First-principles data

LaMnSbO6 (P312, No. 149) by harmonic phonons (r²SCAN, with PBEsol+U's Born charges) → lowest Γ-point optical phonon frequency (r2SCAN, negative if imaginary) 120 cm^-1, r2SCAN wavenumber of the highest optical mode at Γ excluding the non-analytical term 692 cm^-1, lowest cell-doubling phonon frequency (r2SCAN, negative if imaginary) 36 cm^-1, r²SCAN minimum phonon frequency (negative if imaginary, otherwise set to 0) 0 cm^-1, ω_max (r2SCAN) 712 cm^-1, ⟨ω_ph⟩ (r2SCAN) 378 cm^-1
PmN (Fm-3m, No. 225) by r²SCAN, harmonic → lowest Γ-point optical phonon frequency (r2SCAN, negative if imaginary) -93 cm^-1, r2SCAN wavenumber of the highest optical mode at Γ excluding the non-analytical term -93 cm^-1, lowest cell-doubling phonon frequency (r2SCAN, negative if imaginary) 95 cm^-1, r²SCAN minimum phonon frequency (negative if imaginary, otherwise set to 0) -93 cm^-1, ω_max (r2SCAN) 551 cm^-1
ScTaGe (I4/mmm, No. 139) by r²SCAN, harmonic → lowest Γ-point optical phonon frequency (r2SCAN, negative if imaginary) 118 cm^-1, r2SCAN wavenumber of the highest optical mode at Γ excluding the non-analytical term 234 cm^-1, lowest cell-doubling phonon frequency (r2SCAN, negative if imaginary) -52 cm^-1, r²SCAN minimum phonon frequency (negative if imaginary, otherwise set to 0) -53 cm^-1, ω_max (r2SCAN) 240 cm^-1
chalcopyrite AgAlTe2 by r²SCAN, harmonic → lowest Γ-point optical phonon frequency (r2SCAN, negative if imaginary) 32 cm^-1, r2SCAN wavenumber of the highest optical mode at Γ excluding the non-analytical term 313 cm^-1, lowest cell-doubling phonon frequency (r2SCAN, negative if imaginary) 29 cm^-1, r²SCAN minimum phonon frequency (negative if imaginary, otherwise set to 0) 0 cm^-1, ω_max (r2SCAN) 331 cm^-1, ⟨ω_ph⟩ (r2SCAN) 142 cm^-1